Computed values

| Crystal | Symmetry | Case | Functional | Remark | Result |
|---|---|---|---|---|---|
| BiMg2N | P63/mmc, hexagonal | - | DFT (r2SCAN) | - | a-axis plasma frequency 7.69 eV; ωp (E ∥ b) 7.69 eV; ħω_p,c 0.22 eV |
| InMg4Ba2Si3 | P-4m2, tetragonal | - | DFT (r2SCAN) | - | ε2 at 3 eV excluding the intraband (Drude) term 19; ε2 at 5 eV excluding the intraband (Drude) term 5.2 |
| defect chalcopyrite manganese thiogallate | - | - | r2SCAN shifted to the HSE06 gap | - | refractive index perpendicular to the c axis at 589 nm 2.39; index of refraction for c-polarized light (589 nm) 2.37 |
| Pd3Ni2 | R-3m, rhombohedral | - | DFT (r2SCAN) | - | incompressibility 181 GPa |
| Ti3GeO | Cmcm, orthorhombic | spin-orbit: if heavy | r2SCAN with the coupling to phonons | - | linear specific heat coefficient γel (r2SCAN, incl. any SOC correction) 8.20 mJ/(mol K²) |
| NbMgCaO4F | C2/c, monoclinic | - | DFT (r2SCAN) | - | Vzz at the Ca nucleus 4.89 ×10²¹ V/m²; quadrupole asymmetry parameter for calcium 0.36; Ca quadrupolar coupling magnitude 4.82 MHz; Ca NQR frequency ν_NQR (highest line) 1.02 MHz; Vzz at the Mg nucleus -0.85 ×10²¹ V/m²; quadrupole asymmetry parameter for magnesium 0.55 |
| La3As2Se | Immm | - | r2SCAN+rVV10 | - | shear modulus G 43.5 GPa; elastic modulus 109 GPa; Poisson coefficient 0.25; mass density 6.17 g/cm³; K 73.7 GPa; Ranganathan–Ostoja-Starzewski anisotropy index 1.2 |
| AlZnCuMg3Y3 | P-6, hexagonal | - | DFT (r2SCAN) | - | Zn quadrupolar coupling magnitude 1.35 MHz; Zn NQR frequency ν_NQR (highest line) 0.404 MHz; Vzz at the Al nucleus 0.30 ×10²¹ V/m²; quadrupole asymmetry parameter for aluminum 0.00; Al quadrupolar coupling magnitude 1.06 MHz; Al NQR frequency ν_NQR (highest line) 0.319 MHz |
| SmNiB4 | I4/mmm | - | DFT (r2SCAN) | - | electron-phonon resistivity at 300 K 34.0 μΩ cm |
| CdHg4TeSe4 | I-4m2, tetragonal | - | r2SCAN with spin–orbit coupling | The undoped crystal's own electrons and holes change the coefficient by 10 μV/K or more up to 10¹⁹ per cm³ at 300 K, up to 10²⁰ at 600 K and up to 10²⁰ at 900 K, and the second set's often at heavier doping and lower temperature too. Those values, of which some even have their sign reversed, hang on the gap, and on giving electrons and holes the same relaxation time. r2SCAN can close a real gap | relaxation-time-normalized electrical conductivity of the undoped crystal parallel to the a axis at 300 K 0.82 ×10¹⁸ per Ω m s; relaxation-time-normalized electrical conductivity of the undoped crystal parallel to the a axis at 600 K 2.3 ×10¹⁸ per Ω m s; relaxation-time-normalized electrical conductivity of the undoped crystal parallel to the a axis at 900 K 4.0 ×10¹⁸ per Ω m s; undoped conductivity σ along lattice vector c divided by scattering time τ at 300 K 0.63 ×10¹⁸ per Ω m s; undoped conductivity σ along lattice vector c divided by scattering time τ at 600 K 1.8 ×10¹⁸ per Ω m s; undoped conductivity σ along lattice vector c divided by scattering time τ at 900 K 3.1 ×10¹⁸ per Ω m s |
| PbPu(BO3)2 | R-3 | - | r2SCAN shifted to the HSE06 gap | - | calculated onset energy in excess of the band gap Eg 0.12 eV; direct absorption onset at α = 10 μm⁻¹ 3.98 eV; direct optical absorption coefficient α at λ = 589 nm 0.00 per μm; photovoltaic efficiency limit of a 0.5 μm film from direct optical transitions 7.1 % |
| fcc Pb(111) on a rhombohedral ZnTiO3(0001) substrate, coincidence cell 3 | - | - | r2SCAN+rVV10 | this method failed a lab check: work of separation | W_sep 0.742 J/m^2 |